Calculated properties

We ran r²SCAN on Y2RhAuC [P4/mmm] and found that its energy above hull is 14 meV/atom, its cohesive energy is 5.68 eV/atom, its states at Fermi level is 0.27 per eV per atom, its unenhanced Sommerfeld coefficient is 3.20 mJ/(mol K²), its density is 8.50 g/cm³ and its formation energy with spin-orbit coupling is -0.742 eV/atom.
We ran r²SCAN+rVV10 on Fr2Cu2VTe4 [C222] and found that its energy above hull is 0.0 meV/atom, its states at Fermi level is 0.27 per eV per atom, its unenhanced Sommerfeld coefficient is 5.76 mJ/(mol K²), its density is 6.43 g/cm³ and its formation energy with spin-orbit coupling is -0.658 eV/atom.
When Zn3Cr3O8 [R-3m] is calculated with r²SCAN+U, the energy above hull is 28 meV/atom, the states at Fermi level is 0.28 per eV per atom, the unenhanced Sommerfeld coefficient is 9.4 mJ/(mol K²) and the density is 5.50 g/cm³.
We ran r²SCAN on Ti2Fe2RuIrGa2 [P-4m2] and found that its energy above hull is 70 meV/atom, its cohesive energy is 5.25 eV/atom, its states at Fermi level is 0.26 per eV per atom, its unenhanced Sommerfeld coefficient is 4.88 mJ/(mol K²), its density is 10.01 g/cm³ and its formation energy with spin-orbit coupling is -0.517 eV/atom.
We ran r²SCAN on CaPt6Ga12 [R-3m] and found that its energy above hull is 71 meV/atom, its cohesive energy is 4.31 eV/atom, its states at Fermi level is 0.17 per eV per atom, its unenhanced Sommerfeld coefficient is 7.4 mJ/(mol K²), its density is 10.49 g/cm³ and its formation energy with spin-orbit coupling is -0.597 eV/atom.
When Ce2Pd9Sb3 [Cmcm] is calculated with r²SCAN, the energy above hull is 0.0 meV/atom, the cohesive energy is 4.49 eV/atom, the states at Fermi level is 0.52 per eV per atom, the unenhanced Sommerfeld coefficient is 17.1 mJ/(mol K²), the density is 10.13 g/cm³ and the formation energy with spin-orbit coupling is -0.732 eV/atom.
We ran r²SCAN on Ti7Nb3Ga3Sb3 [P-62m] and found that its energy above hull is 77 meV/atom, its cohesive energy is 4.75 eV/atom, its states at Fermi level is 0.61 per eV per atom, its unenhanced Sommerfeld coefficient is 23.0 mJ/(mol K²), its density is 7.00 g/cm³ and its formation energy with spin-orbit coupling is -0.484 eV/atom.
We ran r²SCAN on PdAu [C2/m] and found that its energy above hull is 20 meV/atom, its cohesive energy is 3.85 eV/atom, its states at Fermi level is 0.53 per eV per atom, its unenhanced Sommerfeld coefficient is 2.52 mJ/(mol K²), its density is 15.56 g/cm³ and its formation energy with spin-orbit coupling is -0.101 eV/atom.
We ran r²SCAN on RbBi2F8 [C2/m] and found that its energy above hull is 49 meV/atom, its cohesive energy is 3.66 eV/atom, its states at Fermi level is 0.23 per eV per atom, its unenhanced Sommerfeld coefficient is 5.9 mJ/(mol K²), its density is 6.48 g/cm³ and its formation energy with spin-orbit coupling is -2.430 eV/atom.
We ran r²SCAN on ScTaFeRu [F-43m] and found that its energy above hull is 89 meV/atom, its cohesive energy is 6.05 eV/atom, its states at Fermi level is 0.25 per eV per atom, its unenhanced Sommerfeld coefficient is 2.40 mJ/(mol K²), its density is 10.48 g/cm³ and its formation energy with spin-orbit coupling is -0.320 eV/atom.
When Sr2Ca3Pd4 [P2_1/c] is calculated with r²SCAN, the energy above hull is 0.0 meV/atom, the cohesive energy is 3.55 eV/atom, the states at Fermi level is 0.37 per eV per atom, the unenhanced Sommerfeld coefficient is 7.83 mJ/(mol K²) and the density is 5.14 g/cm³.
We ran r²SCAN+rVV10 on Ta5NbTe12 [C2/m] and found that its energy above hull is 38 meV/atom, its cohesive energy is 4.77 eV/atom, its states at Fermi level is 0.59 per eV per atom, its unenhanced Sommerfeld coefficient is 25.2 mJ/(mol K²) and its density is 8.49 g/cm³.
When La4P3S [Cmmm] is calculated with r²SCAN+rVV10, the energy above hull is 2 meV/atom, the cohesive energy is 5.86 eV/atom, the states at Fermi level is 0.24 per eV per atom, the unenhanced Sommerfeld coefficient is 4.56 mJ/(mol K²) and the density is 5.22 g/cm³.
When HfMoAl [Pnma] is calculated with r²SCAN, the energy above hull is 57 meV/atom, the cohesive energy is 5.50 eV/atom, the states at Fermi level is 0.50 per eV per atom, the unenhanced Sommerfeld coefficient is 3.54 mJ/(mol K²), the density is 9.45 g/cm³ and the formation energy with spin-orbit coupling is -0.309 eV/atom.
We ran r²SCAN+rVV10 on BiZr4Te3 [Pmmn] and found that its energy above hull is 31 meV/atom, its cohesive energy is 5.15 eV/atom, its states at Fermi level is 0.59 per eV per atom, its unenhanced Sommerfeld coefficient is 11.04 mJ/(mol K²), its density is 7.72 g/cm³ and its formation energy with spin-orbit coupling is -0.893 eV/atom.
We ran r²SCAN on Y3InB [Pm-3m] and found that its energy above hull is 83 meV/atom, its cohesive energy is 4.59 eV/atom, its states at Fermi level is 0.96 per eV per atom, its unenhanced Sommerfeld coefficient is 11.35 mJ/(mol K²) and its density is 5.06 g/cm³.